Calculated properties

SrCa₂Ga₂ (space group P4/mbm) was studied in DFT-r2SCAN, where its L* equals 88, its color coordinate a* equals -6, its b* coordinate in CIELAB colour space equals 7 and its colour coordinate C* (CIELAB) equals 9.
WMnMoAl (space group F4̄3m) was studied in DFT-HSE06, where its N(E) within ~0.2 eV of EF equals 0.365 states/eV per atom, its spin polarisation of the electronic states near the Fermi level equals 32.23 %, its G_VRH equals 75.36 GPa, its VRH Young's modulus equals 199.7 GPa, its single-crystal elastic constant C11 equals 232.6 GPa and its single-crystal elastic constant C12 equals 168.5 GPa.
NbPt₅Zn₂ (space group I4/mmm) (-3% biaxial strain in the (001) plane) was studied in DFT (LDA), where its N(E) within ~0.2 eV of EF equals 0.367 states/eV per atom.
CdGaWO₅ (space group C2/c) was studied in r2SCAN+U, where its n-type DOS effective mass equals 0.28 m0, its effective density of states in the conduction band at room temperature equals 3.8e+18 cm^-3, its spacing of the two lowest conduction bands in the spin channel of the CBM equals 0.90 eV, its opposite-spin CB edge relative to the overall CB minimum equals 0.25 eV, its hole effective mass mh* equals 1.9 m0 and its hole density-of-states effective mass equals 2.5 m0.
Within r2SCAN+U, CuCo(PO₄)₂ (space group P2₁/m) is found to have a stiffness coefficient c44 of 42.4 GPa, a stiffness coefficient c55 of 33.8 GPa, a stiffness coefficient c66 of 14.4 GPa, a stiffness coefficient c15 of 6.1 GPa, a stiffness coefficient c25 of -0.2 GPa and a stiffness coefficient c35 of 24.4 GPa.
Within r2SCAN+rVV10, SrTeSe2 (space group Pm) is found to have an n-type DOS effective mass of 1.1 m0, an effective density of states in the conduction band at room temperature of 2.9e+19 cm^-3, an energy separation to the next conduction band of 0.36 eV, a hole effective mass mh* of 1.5 m0, a hole density-of-states effective mass of 3.0 m0 and an effective density of states for holes at room temperature of 1.3e+20 cm^-3.
PdPt₆Ag (space group Amm2) was studied in DFT-r2SCAN, where its L* equals 86, its color coordinate a* equals 2, its b* coordinate in CIELAB colour space equals 4 and its colour coordinate C* (CIELAB) equals 4.
Within DFT-r2SCAN, Ti₄TaMn₅ (space group P4/mmm) is found to have a reflectivity at 450 nm of 53 %, a reflectivity at 550 nm of 50 %, a reflectivity at 633 nm of 49 % and a reflectivity at 650 nm of 48 %.
Within r2SCAN+SOC, GaGePb (space group R3̄m) is found to have a ΔHf of 0.2 eV/atom.
Within r2SCAN with HSE06 band edges, interstitial Mg in rutile MgF2 (space group P42/mnm) (in the growth that favours it most) (remark: further charges may be stable) is found to have an E_form at the VBM (q = +2) of -10.65 eV, an E_form at the VBM (q = +1) of -2.44 eV and an E_form at the VBM (q = 0) of 5.48 eV.
TaNi₁₅Zn₄ (space group P4/mmm) was studied in DFT-r2SCAN, where its Drude plasma frequency equals 3.30 eV, its root-mean-square Fermi velocity equals 2.94 ×10⁵ m/s, its electrical resistivity times electron MFP equals 15.7 ×10⁻¹⁶ Ω m², its lowest Drude plasma frequency equals 2.24 eV, its max. plasma freq. equals 3.71 eV and its ρλ product along the best axis equals 12.3 ×10⁻¹⁶ Ω m².
Within r2SCAN+U, WMo₂O₆ (space group P4₂/mnm) is found to have a largest local spin moment inside an integration sphere of 1.67 Bohr magnetons and a ΔE (lowest non-altermagnetic order minus lowest altermagnetic order) of -41 meV per magnetic atom.
Within DFT-r2SCAN, Zr₅Ru₄Pd (space group P4/mmm) is found to have an average Bader charge of Zr of 1.54 e, an average Bader charge of Ru of -1.58 e and an average Bader charge of Pd of -1.36 e.
Within DFT-r2SCAN, SrSn₂ (space group R3̄m) is found to have a ρ × λ (worst axis) of 136 ×10⁻¹⁶ Ω m².
jalpaite (Ag₃CuS₂) was studied in DFT-PBE, where its ΔHf equals -0.1 eV/atom.
Ac₂TiVO₆ (space group P2₁/c) was studied in DFT-HSE06, where its theoretical bandgap equals 1.6 eV.
SrRuPF (space group P4/nmm) was studied in DFT-HSE06, where its theoretical bandgap equals 0.0 eV.
LaMg2Cu2 (space group I4/mmm) was studied in DFT-r2SCAN, where its ε2^inter(0.5 eV) equals 92, its ε2^inter(0.75 eV) equals 44, its ε2^inter(1 eV) equals 26, its ε2^inter(1.25 eV) equals 20, its ε2^inter(1.5 eV) equals 14 and its ε2^inter(2 eV) equals 13.
Ta₂Sn (space group I4/mmm) was studied in DFT-r2SCAN, where its shear modulus G equals 92.0 GPa, its E equals 235 GPa, its Poisson's ratio equals 0.28, its mass per unit volume equals 14 g/cm^3, its bulk modulus equals 177 GPa and its AU equals 0.28.
Cu₂SnGeAs₄ (space group I4̄) was studied in DFT-r2SCAN, where its barycentre of the filled part of the Ge 4s band referenced to the Fermi energy equals -9.26 eV, its number of 4p electrons per germanium atom in filled states equals 2.4, its number of 4s electrons per arsenic atom in filled states equals 1.7, its barycentre of the filled part of the As 4s band referenced to the Fermi energy equals -10.93 eV, its number of 4p electrons per arsenic atom in filled states equals 3.7 and its barycentre of the filled part of the As 4p band referenced to the Fermi energy equals -3.06 eV.
Y₂ScInN₄ (space group P4mm) was studied in PBEsol on HSE06 bands with spin–orbit coupling (remark: doubtful), where its isotropic average of the electron mobility at room temperature equals 184.8 cm²/Vs, its electron mobility (⊥ c, 300 K) equals 276.6 cm²/Vs, its μn (∥ c, T = 300 K) equals 1.219 cm²/Vs, its electron mobility μn (avg. in strained plane, T = 300 K) equals 276.6 cm²/Vs, its cross-plane electron mobility (normal to the strained plane, 300 K) equals 1.219 cm²/Vs and its hole drift mobility μp (∥ c, T = 300 K) equals 20.34 cm²/Vs.
CrCo₅ (space group Cm) was studied in DFT-r2SCAN, where its magnetic moment at the Cr site equals -2.27 Bohr magnetons.
Au₄S₃ (space group I4₁/amd) was studied in DFT-r2SCAN, where its mass per unit volume equals 8.866 g/cm^3, its ⟨dNN⟩ equals 2.337 Å, its a-axis length equals 7.325 Å, its cell parameter along the c axis equals 12.35 Å and its average first-shell bond length around the Au site equals 2.397 Å.
Within DFT-HSE06, amorphous Ge29Sb9S62 (remark: a learned potential made the glass) is found to have a theoretical bandgap energy with band tails omitted of 2.764 eV.
Electrons in K2Mg(H2P2O7)2·2H2O (space group P-1) was studied in HSE06 with spin–orbit coupling, where its Seebeck coefficient S at T = 600 K and doping concentration 1e+18 cm⁻³ equals -500 μV K⁻¹, its Seebeck coefficient S at T = 600 K and doping concentration 1e+19 cm⁻³ equals -304 μV K⁻¹ and its Seebeck coefficient S at T = 600 K and doping concentration 1e+20 cm⁻³ equals -128 μV K⁻¹.
TiAl₅ (space group Cmmm) was studied in DFT-r2SCAN, where its number of 3d electrons per titanium atom in filled states equals 3.2, its barycentre of the filled part of the Ti 3d band referenced to the Fermi energy equals -1.96 eV, its number of 3p electrons per aluminum atom in filled states equals 2.1 and its barycentre of the filled part of the Al 3p band referenced to the Fermi energy equals -4.29 eV.
C12H10CoN6O6 (space group P21/c) was studied in r2SCAN+rVV10, where its mass per unit volume equals 1.88 g/cm^3.
NaNb2CS2 (space group P63/mmc) (spin-orbit: if heavy) was studied in r2SCAN with the coupling to phonons, where its Sommerfeld coefficient γ (r2SCAN, SOC-corrected where applicable) equals 4.95 mJ/(mol K²).
Within DFT-r2SCAN, aluminum iodate (space group P6₃) is found to have a number of 3p electrons per aluminum atom in filled states of 0.7, a centre of gravity of the occupied Al 3p states with respect to the top of the valence band of -4.58 eV, a number of 5p electrons per iodine atom in filled states of 2.2, a centre of gravity of the occupied I 5p states with respect to the top of the valence band of -4.95 eV, a number of 2p electrons per oxygen atom in filled states of 5.0 and a centre of gravity of the occupied O 2p states with respect to the top of the valence band of -2.25 eV.
MgGaBi (space group Pnma) was studied in r2SCAN+rVV10, where its reflectivity at 450 nm equals 60 %, its reflectivity at 550 nm equals 65 %, its reflectivity at 633 nm equals 67 % and its reflectivity at 650 nm equals 68 %.
CsGdCr₂O₈ (space group P3̄m1) was studied in DFT-r2SCAN, where its m* of holes parallel to the (001) plane equals 4.2 m0 and its m*h,∥c equals 20 m0.
Within HSE06 with spin–orbit coupling, mobile holes (h⁺) in BaZn₃V₂O₈(OH)₂ (space group R3̄m) is found to have a Seebeck coefficient S at T = 600 K and doping concentration 1e+18 cm⁻³ of 766 μV K⁻¹, a Seebeck coefficient S at T = 600 K and doping concentration 1e+19 cm⁻³ of 568 μV K⁻¹, a Seebeck coefficient S at T = 600 K and doping concentration 1e+20 cm⁻³ of 370 μV K⁻¹ and a Seebeck coefficient S at T = 600 K and doping concentration 1e+21 cm⁻³ of 178 μV K⁻¹.